Computed values

| Compound | Symmetry | Theory | Enthalpy of formation [eV atom⁻¹] |
|---|---|---|---|
| Rb2AgSrI5 | Cmc21 | r2SCAN+rVV10 | -1.5 |
| KReCl6 | F-43m | r2SCAN+rVV10 | -1.2 |